{"compound": "MgZrN2", "space_group": "I41/amd", "method": "r²SCAN", "square root of the c-axis mean-square displacement (MSD) of Mg at 298 K [Å]": 0.091, "rms vibrational amplitude of magnesium in a direction perpendicular to c at 298 K [Å]": 0.066, "square root of the c-axis mean-square displacement (MSD) of Zr at 298 K [Å]": 0.056, "rms vibrational amplitude of zirconium in a direction perpendicular to c at 298 K [Å]": 0.059, "square root of the c-axis mean-square displacement (MSD) of N at 298 K [Å]": 0.065, "rms vibrational amplitude of nitrogen in a direction perpendicular to c at 298 K [Å]": 0.062}
{"compound": "Heusler CrNi2Al", "method": "PBEsol", "magnetic moment [μ_B/atom]": 0.8}
{"compound": "amorphous As26In17Se57", "method": "r2SCAN+rVV10", "remark": "a learned potential made the glass; its conductivities tend to be high", "Cahill–Pohl κ_min at 300 K [W/(m·K)]": 0.30, "glass-limit thermal conductivity from Cahill's formula for T ≫ ΘD [W/(m·K)]": 0.31, "longitudinal acoustic (LA) sound velocity vLA [km/s]": 2.49, "vT [km/s]": 1.33}
{"compound": "YAl2Sn", "space_group": "P4/mmm", "system": "Mössbauer hyperfine parameters of 119Sn", "method": "r²SCAN", "Sn isomer shift relative to CaSnO3 or SnO2 [mm/s]": 2.02, "ΔEQ(Sn) [mm/s]": -1.37, "principal component of the electric field gradient at the tin site [×10²¹ V/m²]": 16.6, "(Vxx − Vyy)/Vzz at the Sn site": 0.00}
{"compound": "GeTeSe", "space_group": "C2/m", "method": "r2SCAN+rVV10", "average on-site force constant of Ge [N/m]": 164, "average on-site force constant of Te [N/m]": 84, "average on-site force constant of Se [N/m]": 97}
{"compound": "Ba2La2O5", "space_group": "Pnma", "method": "r²SCAN", "LTC in the direction of easiest heat flow at 300 K from the phonon Boltzmann equation at the r2SCAN level [W/(m·K)]": 1.23}
{"compound": "HfPdPt", "space_group": "P-3m1", "method": "r²SCAN", "interband part of Im ε(ω) at a photon energy of 3 eV": 12, "interband part of Im ε(ω) at a photon energy of 5 eV": 12}
{"compound": "ZrPtSn", "space_group": "P63mc", "method": "r²SCAN", "orbital-resolved DOS at EF for Zr 4d (eV⁻¹ per Zr atom)": 0.27, "orbital-resolved DOS at EF for Pt 5d (eV⁻¹ per Pt atom)": 0.088, "orbital-resolved DOS at EF for Sn 5s (eV⁻¹ per Sn atom)": 0.002, "orbital-resolved DOS at EF for Sn 5p (eV⁻¹ per Sn atom)": 0.056}